## Hf2Ta4C3As3 [C2/c, no. 15]
r2SCAN results
Hf 5d orbital occupancy per atom: 3.1
Ta 5d orbital occupancy per atom: 3.9
barycentre of the filled part of the Ta 5d band referenced to the Fermi energy: -3.84 eV
C 2p orbital occupancy per atom: 3.3
barycentre of the filled part of the C 2p band referenced to the Fermi energy: -4.73 eV
As 4s orbital occupancy per atom: 1.5

## Ba2CdS3 [Pnma, no. 62], calculated at 300 K
r²SCAN+rVV10 results
50% thermal conductivity accumulation frequency at 100 nm grain size: 48 cm⁻¹
90% thermal conductivity accumulation frequency at 100 nm grain size: 103 cm⁻¹

## Te2O3F2 [P-1, no. 2], C-on-O substitution, 2i site at (0.01, 0.87, 0.7)
DD-RSH-CAM results
remark: further charges may be stable
(+/2-) level relative to the valence band maximum: 3.63 eV
(+/2-) level's depth below the conduction band minimum: 2.20 eV

## LiBaP [P-6m2, no. 187]
r²SCAN+rVV10 results
elastic shear modulus: 27.2 GPa
Young's modulus of elasticity: 67.1 GPa
Poisson's ratio ν: 0.23
ρ: 3.87 g/cm³
B: 41.5 GPa
Ranganathan–Ostoja-Starzewski anisotropy index: 0.37

## Sr2Nb5O9 [P4/mmm], O migration by the vacancy mechanism, path: the easiest
r²SCAN on a learned potential's paths results
diffusion barrier: 0.30 eV

## TlPtH2Cl8 [C2/m, no. 12]
r²SCAN+rVV10 results
Tl 6s orbital occupancy per atom: 1.6
Tl 6s-band center vs. VBM (occupied states): -4.31 eV
Tl 6p orbital occupancy per atom: 1.0
Pt 5d orbital occupancy per atom: 8.0
Pt 5d-band center vs. VBM (occupied states): -4.41 eV
H 1s orbital occupancy per atom: 0.5

## Ti3GeN [Cmcm], (001) surface, ending in TiGe over Ti
r2SCAN results
E_vac − E_F: 4.1 eV

## LaAu2InSi [P4/nmm, no. 129]
r2SCAN results
shortest Au–Si distance: 2.41 Å
shortest Au–In distance: 2.82 Å
shortest La–Si distance: 3.33 Å

## Ba3AgBiO6 [R-3c, no. 167]
r2SCAN results
EFG V_zz (Bi): 2.42 ×10²¹ V/m²
asymmetry parameter η of the Bi EFG tensor: 0.00
unsigned quadrupole coupling constant (QCC) of Bi: 24.6 MHz
max. NQR freq. (Bi): 4.11 MHz
EFG V_zz (O): 7.95 ×10²¹ V/m²
asymmetry parameter η of the O EFG tensor: 0.37

## ScRuSn2 [I4/mmm, no. 139]
r2SCAN results
resistivity–mean free path product along the worst axis: 16.5 ×10⁻¹⁶ Ω m²

## Sr4As2O [I4/mmm, no. 139]
r²SCAN+rVV10 results
K_0: 53 GPa

## a-Al2O3 with a crystalline HfNb metal gate, interfacial oxygen 7 nm⁻²
r²SCAN with HSE06 band edges results
remark: a learned potential made the glass; doubtful
p-type Schottky barrier height: 5.049 eV

## AuI [Cmme, no. 67], Te-on-I substitution, 1 of 16 replaced
r²SCAN+D3(BJ) results
lattice parameter a: 5.843 Å
b: 6.194 Å
cell parameter along the c axis: 7.181 Å
average distance from the impurity site to the 2 nearest atoms: 2.559 Å
relative variation of the volume per atom: -0.322 %

## CsLiZrBr6 [P-31c, no. 163]
HSE06 results
computed smallest direct band-gap energy E_g,dir: 4.10 eV
computed E_g (with SOC): 3.91 eV
computed direct gap E_g,dir with spin-orbit coupling included: 3.91 eV

## rock-salt BaTe [Fm-3m, no. 225], Sb-on-Te substitution
r²SCAN+rVV10 with HSE06 band edges results
FWHM at 300 K of the luminescence from electron capture by a centre of charge 0: 0.29 eV

## NaCaMgInBr6 [R3, no. 146]
HSE03+SOC results
C33: 29.49 GPa
C44: 10.58 GPa
Hill-averaged Poisson ratio: 0.324
longitudinal wave speed c_L in a polycrystal: 3.135 km/s
transverse wave speed c_T in a polycrystalline solid: 1.601 km/s
Debye temperature from elastic constants: 169.3 K

## Sr6TiIr2O12 [C2/m, no. 12]
r2SCAN results
m(Ir): 0.44 μB

## Fr2LiPd3F12 [R-3m, no. 166]
r²SCAN shifted to the HSE06 gap results
ordinary index n_o at 589 nm (E ⊥ c): 2.27
RI at 589 nm (along c): 1.81

## Magnéli phase Ti7O13
r²SCAN+U results
square root of the per-axis mean-square displacement (MSD) of Ti at 298 K: 0.066 Å
square root of the per-axis mean-square displacement (MSD) of O at 298 K: 0.073 Å

## sinoite (Si2ON2), N-on-O antisite, at the allowed chemical potentials that minimize its formation energy
r²SCAN with HSE06 band edges results
formation energy (E_F = E_g/2): 1.36 eV

## LiAl5O2N4 [Pmc21, no. 26]
r2SCAN results
K_0: 161 GPa

## amorphous Y0.8Ga0.2O0.91N0.39 on 4H-SiC
r²SCAN with hybrid band edges results
remark: a learned potential made the glass; this method failed a lab check: barrier for electrons
CBO (Y0.8Ga0.2O0.91N0.39 relative to 4H-SiC): -0.154 eV

## MgCl2 (0001)/CuBSe2 (101), coincidence cell 2
r²SCAN+rVV10 with HSE06 band edges results
valence band lineup (MgCl2 measured from CuBSe2): -3.80 eV
conduction band lineup (MgCl2 measured from CuBSe2): 0.855 eV

## ThNbC2 [Pnma]
r2SCAN results
reflectivity for light of wavelength 450 nm: 44 %
reflectivity for light of wavelength 550 nm: 44 %
reflectivity for light of wavelength 633 nm: 44 %
reflectivity for light of wavelength 650 nm: 43 %

## MnGeP2 [I-42d, no. 122]
PBE0 results
ΔE_f: -0.3 eV atom⁻¹

## Mg4Ta2Pd3Pt3 [Pmma, no. 51], 2:2 superlattice
r2SCAN results
cell volume per atom: 16 Å3/atom

## Ni6ZnSn [P-6m2, no. 187]
r2SCAN results
normalized volume derivative of the magnetic moment, (V/M)(dM/dV): 2.05
B: 183 GPa

## Mg2TeSe [I-42d, no. 122], Li-on-Mg substitution
HSE06 results
remark: further charges may be stable
(+/-) level relative to the valence band maximum: 0.69 eV
(+/-) level's depth below the conduction band minimum: 2.58 eV

## Ba2Ag3US6 [C2/m]
r²SCAN+rVV10 results
unsigned on-site spin magnetic moment (U, w/ SOC): 1.09 μB

## Sc4RhCu2Al [R-3m, no. 166]
r2SCAN results
Fermi-level DOS projected onto Sc 3d orbitals (per eV per Sc atom): 0.76
Fermi-level DOS projected onto Rh 4d orbitals (per eV per Rh atom): 0.18
Fermi-level DOS projected onto Cu 3d orbitals (per eV per Cu atom): 0.11
Fermi-level DOS projected onto Al 3p orbitals (per eV per Al atom): 0.27

## La4GeBiSe2 [P2/m]
r²SCAN+rVV10 results
EFG V_zz (Ge): 1.10 ×10²¹ V/m²
asymmetry parameter η of the Ge EFG tensor: 0.51
unsigned quadrupole coupling constant (QCC) of Ge: 5.23 MHz
max. NQR freq. (Ge): 0.853 MHz
EFG V_zz (Bi): 5.01 ×10²¹ V/m²
asymmetry parameter η of the Bi EFG tensor: 0.89

## C34H32N4O8Zn2 [P-1, no. 2]
r²SCAN+rVV10 results
E_hull: 169 meV/atom
cohesive energy: 5.04 eV atom⁻¹
ρ: 1.71 g/cm³